CrInTe₂ [P-3m1, trigonal]; r2SCAN+rVV10; elastic shear modulus: 20.3 GPa; Young's modulus: 52.4 GPa; transverse contraction ratio: 0.29; mass per unit volume: 6.37 g/cm3; bulk modulus (K): 41.7 GPa; AU: 0.42
Ga₇Pt₃ [Im-3m, cubic]; r2SCAN; theoretical bandgap energy: 0.00 eV